According to r²SCAN+rVV10, Tl2PdSe2 in Pbam has a volume of the unit cell (10 atoms) of 253.6 Å³.
According to r²SCAN+rVV10, K₃H₂Br in No. 164 has a unit cell volume (6 atoms) of 159.9 Å³.
At the MS1 level, MnCo2Ga3 in P4/mmm (remark: doubtful) shows a conventional cell volume (6 atoms) of 72.39 Å³.
According to SevenNet-0 (machine-learned potential), lanthanum lutetium oxide in No. 74 has a unit cell volume of 297.2 Å³, a number of atoms in the cell of 20 and a volume per atom of 14.86 Å³.
According to r2SCAN, Co₂PdNi₂ in No. 139 has a unit cell volume (Z = 2) of 116.1 Å³.
At the r²SCAN+rVV10 level, LiAgI₂ in No. 141 shows a unit-cell volume of 441.3 Å³, a number of formula units Z of 4 and a volume per atom of 27.58 Å³.
At the PBEsol level, YAlO₂S in No. 99 shows a cell volume of 71.99 Å³ and a number of formula units Z of 1.
According to revTPSS, TaVN₂ in No. 123 (remark: doubtful) has a cell volume V of 39.59 Å³ and a number of formula units Z of 1.